First-principles data

| Compound | Space group | System | Theory | Remark | Result |
|---|---|---|---|---|---|
| triclinic ordered Ga₁.₅Al₀.₅O₃ | P-1 | 300 K | r2SCAN | - | median mean free path of heat carriers 100 nm; median velocity of the phonons responsible for heat conduction 4.1 km s⁻¹; κ-weighted median phonon relaxation time 20 ps |
| orthorhombic Mg₈RuSn₂ intermetallic | Immm | - | r2SCAN | - | imaginary part of the interband dielectric function at 0.5 eV 44; imaginary part of the interband dielectric function at 0.75 eV 27; imaginary part of the interband dielectric function at 1 eV 22; imaginary part of the interband dielectric function at 1.25 eV 21; imaginary part of the interband dielectric function at 1.5 eV 25; imaginary part of the interband dielectric function at 2 eV 35 |
| defect chalcopyrite Ga₂ZnSe₄ | I-4 | - | r2SCAN | - | average on-site force constant of Zn 95 N/m; average on-site force constant of Ga 157 N/m; average on-site force constant of Se 134 N/m |
| FrCeZnSe3 | Cmcm | - | r²SCAN+rVV10 | - | magnitude of the Ce spin magnetic moment with spin-orbit coupling 1.00 μ_B |
| tetragonal CrGeNbO₆ | P4₂nm | 600 K | r²SCAN+U | - | lattice thermal conductivity 6.5 W m⁻¹ K⁻¹; isotopically pure κph 6.6 W m⁻¹ K⁻¹; lattice thermal conductivity at a grain size of 100 nm 5.1 W m⁻¹ K⁻¹; lattice contribution to the thermal diffusivity 1.8 mm²/s; ρc_v 3.64 MJ/(m³ K); anharmonic linewidth/frequency (heat-capacity-weighted, %) 3.4 |
| NaH2I | P21/m | - | SCAN+rVV10 | doubtful | hole conductivity effective mass (directional harmonic mean) 1.288 m_e |
| CoIn2GeO6 | R3 | - | r²SCAN+U | - | E_above_hull 40 meV atom⁻¹; crystallographic density Dx 6.81 g cm⁻³ |
| trigonal hafnium zirconium niobium sulfide (Hf₂ZrNbS₈) | P-3m1 | P substituting for S (site 1 of 4), substituted fraction x = 1/24 | r²SCAN+SOC | doubtful: it includes the strain energy of another functional's geometry | substitution energy E_sub 2.86 eV |
| orthorhombic rubidium lithium bismuth antimonide (Rb₄Li₂BiSb) | Amm2 | - | PET-OMat-S (machine-learned potential) | - | lowest optical-branch frequency at the BZ center (negative for an imaginary mode) 37.34 cm^-1 |
| monoclinic TiBa₂O₄ | - | vacancy on the Ti sublattice | r²SCAN with HSE06 band edges | further charges may be stable | unpaired-spin count for q = +3 1; unpaired-spin count for q = +2 0.00; unpaired-spin count for q = +1 1; unpaired-spin count for q = 0 0.00; unpaired-spin count for q = -2 0.00; unpaired-spin count for q = -3 1 |
| PtNi5Al6 | Cmmm | (010) surface, 6.2 Å film | PBEsol | - | specific surface energy 1.79 J m⁻² |
| tetragonal FePd₆Cu intermetallic | P4/mmm | - | r²SCAN + SOC | - | local orbital moment on Cu for spin quantisation along the c axis 0.004 μ_B; Cu orbital magnetic moment (spin quantization axis along a) 0.003 μ_B |
| tetragonal sodium gadolinium oxide (NaGd₂O₂) | I4/mmm | (001) face | r²SCAN+rVV10 | - | specific surface energy 0.42 J m⁻² |
| tetragonal scandium nickel germanide (Sc₅Ni₂Ge) | I4/mcm | - | r2SCAN | - | imaginary part of the interband dielectric function at 3 eV 14; imaginary part of the interband dielectric function at 5 eV 7.2 |
| MnTe2O5 | Pbcn | - | r²SCAN+U | - | root-mean-square displacement of oxygen atoms along a at 298 K 0.122 Å; rms vibrational amplitude of O in the b direction at 298 K 0.113 Å; root mean square atomic displacement (O, ∥ c, 298 K) 0.127 Å |
| orthorhombic KGeO₅P | Pna2₁ | - | r2SCAN | - | effective mass of holes in the c direction 2.2 m_e; hole mass along the b-axis 23 m_e |
| WSi₂/Si (001) | - | - | r2SCAN | - | γ_int 1.71 J m⁻² |
| clinoenstatite (MgSiO₃) | P2₁/c | vacancy on the O sublattice, Wyckoff 4e, x = 0.39, y = 0.22, z = 0.51 | DD-RSH-CAM | further charges may be stable | trap level Et − Ev (2+/0) 5.24 eV; trap depth Ec − Et (2+/0) 4.07 eV; trap level Et − Ev (0/-) 8.42 eV; trap depth Ec − Et (0/-) 0.89 eV; trap level Et − Ev (-/2-) 8.63 eV; trap depth Ec − Et (-/2-) 0.69 eV |
| antiperovskite SnFe₃N | Pm-3m | - | r2SCAN | - | magnitude of the Fe spin magnetic moment with spin-orbit coupling 2.12 μ_B; net spin magnetisation including spin-orbit coupling 6.47 μB per formula unit |
| tetragonal WRu₃Al₂ intermetallic | P4/mmm | under biaxial strain of -1% in the (100) plane | PET-OMat-S (machine-learned potential) | without LO-TO splitting | highest Γ-point phonon frequency 370 cm^-1 |
| Ba5Sb2Te | Pnma | - | r²SCAN+rVV10 | - | magnetic moment per atom 0.00 μB per atom |
| trigonal Ta₂W₂S₇Se | P3m1 | - | rVV10 | - | elastic stiffness constant C33 60.25 GPa; elastic stiffness constant C44 9.81 GPa; Poisson's ratio (Voigt–Reuss–Hill average) 0.270 |
| tetragonal CaCu₂Sn₂ intermetallic | P4/nmm | - | r2SCAN | - | crystallographic density Dx 6.41 g cm⁻³; ΔE vs. competing phases 33 meV atom⁻¹; cohesive energy Ec 3.59 eV/atom; electronic density of states at the Fermi level N(EF) 0.35 per eV per atom |
| tetragonal zinc indium gallium sulfide (ZnInGaS₄) | I-4 | 600 K | r2SCAN | - | a-axis κph within one 100 nm crystallite 2.4 W m⁻¹ K⁻¹; κL ∥ b (within one 100 nm grain) 2.4 W m⁻¹ K⁻¹; lattice thermal conductivity along the c axis within a single 100 nm grain 3.2 W m⁻¹ K⁻¹ |
| hexagonal scandium gallium telluride (Sc₂GaTe) | P6₃/mmc | - | r²SCAN+rVV10 | with most of the surface rearranged | elongation ratio of the Wulff shape 1.94; Wulff shape flatness 1; fraction of the Wulff shape covered by the predominant {hkl} family 49 %; mean surface energy of the equilibrium morphology 0.70 J m⁻²; formation energy E_f of 5 nm NPs -0.719 eV/atom; equilibrium morphology sphericity 0.89 |
| monoclinic KBaSiO₄H | P2₁ | - | r²SCAN shifted to the HSE06 gap | - | photon energy hν at the 1 per micron onset of direct absorption 6.51 eV; calculated optical absorption onset relative to Eg 0.82 eV; photon energy hν at the 10 per micron onset of direct absorption 7.21 eV; optical absorption coefficient for vertical transitions at a wavelength of 589 nm 0.00 per μm; ideal solar cell efficiency η (thickness L = 0.5 μm, direct absorption) 0.0 % |
| triclinic barium strontium aluminum oxide (BaSrAl₄O₈) | P1 | - | MACE-MPA-0 (machine-learned potential) | - | heat of formation -3.20 eV/atom |
| rhombohedral lanthanum gadolinium oxide (LaGdO₂) | R-3m | - | r2SCAN | - | G 80 GPa; Young modulus 196 GPa |
| triclinic NiAu₂(CN)₈·8H₂O | P-1 | - | r²SCAN+rVV10 | - | nickel 3d occupation number per atom 8.2; centroid of the occupied Ni 3d PDOS (E_VBM = 0) -1.17 eV; gold 5d occupation number per atom 9.0; centroid of the occupied Au 5d PDOS (E_VBM = 0) -5.79 eV; carbon 2p occupation number per atom 2.6; centroid of the occupied C 2p PDOS (E_VBM = 0) -4.18 eV |
| HfNb3O6 | R-3 | at 300 K | r2SCAN | - | 50% thermal conductivity accumulation frequency 49 cm^-1; 90% thermal conductivity accumulation frequency 102 cm^-1 |
| orthorhombic MoN₂F₅ | Immm | - | r²SCAN+U+rVV10 shifted to the HSE06 gap | - | calculated optical absorption onset relative to Eg 0.14 eV; photon energy hν at the 10 per micron onset of direct absorption 3.77 eV; optical absorption coefficient for vertical transitions at a wavelength of 589 nm 0.00 per μm; ideal solar cell efficiency η (thickness L = 0.5 μm, direct absorption) 2.4 % |
| BaMgZn2 | Pnma | - | r2SCAN | - | plasma frequency 2.89 eV; rms Fermi velocity ⟨v_F²⟩^(1/2) 4.22 ×10⁵ m/s; interconnect figure of merit ρλ 26.4 ×10⁻¹⁶ Ω m²; minimum plasma energy ħω_p 2.52 eV; Drude plasma energy (maximum over directions) 3.31 eV; electrical resistivity times electron mean free path (ρ·λ) for transport along the best axis 20.4 ×10⁻¹⁶ Ω m² |